Within GGA-PBEsol, CaLiS3Sc [C2/m] is found to have a unit cell volume (24 atoms) of 450.8 Å³ and a volume per atom of 18.78 Å³.